DFT results

Compound & Space group & Case & Theory & Hole mass by G0W0, in the lightest direction [mₑ] & Assured density-of-states mass of the holes by G0W0 [mₑ] & Complexity factor of the holes by G0W0 & Assured complexity factor of the holes by G0W0 \\
\hline
Y3O3(OH)Se & R-3m & start: r²SCAN, carriers: holes & G₀W₀@r²SCAN & 0.44 & 1.00 & 1.9 & 1.9 \\